Ba<sub>2</sub>RhIrSn<sub>4</sub> (Amm2, No. 38) by r²SCAN → unscreened plasma energy of free electrons 3.86 eV, least unscreened plasma energy over polarisations 2.85 eV, lowest plasmon 11.88 eV, sunlight absorbed by an opaque piece 49 %, daylight through a 10 nm film 41 %, width of hyperbolic range 0.00 eV
MgAg<sub>6</sub>Zn<sub>6</sub> (Immm, No. 71) by r²SCAN → unscreened plasma energy of free electrons 6.18 eV, least unscreened plasma energy over polarisations 5.79 eV, lowest plasmon 8.65 eV, plasmonic quality −ε1/ε2 at 633 nm 1.1, sunlight absorbed by an opaque piece 23 %, daylight through a 10 nm film 19 %
LaRhSb2 (P4/nmm) by r2SCAN+rVV10 → unscreened plasma energy of free electrons 3.72 eV, least unscreened plasma energy over polarisations 2.43 eV, lowest plasmon 14.87 eV, plasmonic quality −ε1/ε2 at 633 nm 0.17, sunlight absorbed by an opaque piece 42 %, daylight through a 10 nm film 35 %
Zr<sub>2</sub>CoRu (P4/mmm, No. 123) by r²SCAN → unscreened plasma energy of free electrons 4.40 eV, lowest plasmon 13.15 eV, sunlight absorbed by an opaque piece 47 %, daylight through a 10 nm film 22 %, width of hyperbolic range 0.00 eV, mean interband ε2 from 800 to 2500 nm 20
BaSrIn (I4mm) by r²SCAN → unscreened plasma energy of free electrons 3.20 eV, least unscreened plasma energy over polarisations 2.52 eV, lowest plasmon 8.65 eV, plasmonic quality −ε1/ε2 at 633 nm 0.66, sunlight absorbed by an opaque piece 42 %, daylight through a 10 nm film 48 %
Ti<sub>2</sub>Zn (Cmcm, No. 63) by r²SCAN → unscreened plasma energy of free electrons 2.15 eV, least unscreened plasma energy over polarisations 1.46 eV, lowest plasmon 14.86 eV, sunlight absorbed by an opaque piece 41 %, daylight through a 10 nm film 17 %, width of hyperbolic range 0.00 eV
Pd<sub>3</sub>Au<sub>4</sub>Bi (Immm, No. 71) by r²SCAN → unscreened plasma energy of free electrons 5.41 eV, least unscreened plasma energy over polarisations 4.77 eV, plasmonic quality −ε1/ε2 at 633 nm 0.44, sunlight absorbed by an opaque piece 35 %, daylight through a 10 nm film 28 %, width of hyperbolic range 0.00 eV
BaCaCuGe<sub>2</sub>Si (Fmmm, No. 69) by r²SCAN → unscreened plasma energy of free electrons 1.82 eV, least unscreened plasma energy over polarisations 1.40 eV, lowest plasmon 12.27 eV, sunlight absorbed by an opaque piece 58 %, daylight through a 10 nm film 27 %, width of hyperbolic range 0.00 eV